| Crystal | Symmetry | Case | Method | Result |
|---|---|---|---|---|
| As1 Ca2 I1 | R-3m | - | PET-OMAD-S (machine-learned potential) | lowest optical phonon frequency at Γ (imaginary shown as negative) 58.92 cm-1; mean linear expansion coefficient α at 300 K 24.11 10⁻⁶/K; linear thermal expansion coefficient perpendicular to the c axis at 300 K 16.24 10⁻⁶/K; CTE ∥ c at 300 K 39.84 10⁻⁶/K; Grüneisen constant γ at 300 K 1.575; constant-pressure heat capacity at 300 K 99.32 J/(mol K) |
| P1 S1 Ti1 | P4/nmm | keeping the ZrPS lattice | PBEsol+DMFT | Sommerfeld parameter γ 4.356 mJ/(mol K²) |